First-principles data

Task: estimate the DFT-PBEsol result for MgAg2SiS4 (P-42m, #111).
Answer: lowest zone-centre optic mode frequency (negative when imaginary) 31.02 1/cm, mean phonon thermal conductivity κ_ph at a temperature of 300 K 1.336 W m-1 K-1, κ_L (⊥ c, 300 K) 1.512 W m-1 K-1 and isotopically pure lattice thermal conductivity κ_pure at 300 K, averaged over x, y and z 1.341 W m-1 K-1

Q: What does r²SCAN+rVV10 give for Rb3PbNp3Se8 (R-3m, #166)?
A: The formation energy from the elements is -1.53 eV per atom.

Q: What does r²SCAN with HSE06 band edges give for a Te_Ba center in Ba2P2TeO9 (P-1, #2) (2i Wyckoff site with reduced coordinates (0.37, 0.81, 0.42))?
A: The zero-phonon line energy E_ZPL for capture of an electron by the defect with charge +2 is 2.62 eV and the classical barrier for electron capture by multiphonon emission at a center of charge +2 is 0.02 eV.

Q: What does r²SCAN+U give for cubic CsVF3?
A: The net spin moment is 0.00 μ_B/atom.